Calculated properties

At the r2SCAN+rVV10 level, YBa<sub>5</sub>O<sub>6</sub> [C2/m, No. 12] shows a total spin moment of 0.00 μB/formula unit. At the r2SCAN level, RuGdSi [P4/nmm, No. 129] shows a total spin moment of 7.72 μB/formula unit. According to r2SCAN, PtHf<sub>6</sub>Sb<sub>2</sub> [P-62m, No. 189] has a total spin moment of 0.00 μB/formula unit. According to r2SCAN, Bi<sub>6</sub>BaO [P-3m1, No. 164] has a total spin moment of 0.00 μB/formula unit. At the r2SCAN+rVV10 level, In<sub>3</sub>SbS<sub>6</sub> [P2<sub>1</sub>/m, No. 11] shows a total spin moment of 0.00 μB/formula unit. According to PBE, CoCrMo<sub>3</sub>Hf<sub>9</sub> [P6<sub>3</sub>/mmc, No. 194] has a total spin moment of 0.00 μB/formula unit. According to WC, Mn<sub>2</sub>Ba<sub>3</sub>O<sub>8</sub> [R-3m, No. 166] (remark: other calculations of this phase find no net moment) has a total spin moment of 4.00 μB/formula unit. At the r2SCAN+rVV10 level, SnSb<sub>2</sub>Te<sub>4</sub> [R-3m, No. 166] shows a total spin moment of 0.00 μB/formula unit. At the r2SCAN+rVV10 level, CoRhTe6Zr [Cm] shows a total spin moment of 0.00 μB/formula unit. According to rVV10, cubic Laves phase Ru<sub>2</sub>Np (remark: doubtful) has a total spin moment of 2.55 μB/formula unit. At the r2SCAN level, WLiRb<sub>2</sub>Cl<sub>6</sub> [P-6m2, No. 187] shows a total spin moment of 0.00 μB/formula unit. At the PBE level, FeRu<sub>5</sub>Zr<sub>2</sub>B<sub>2</sub> [P4/mbm, No. 127] shows a total spin moment of 0.00 μB/formula unit.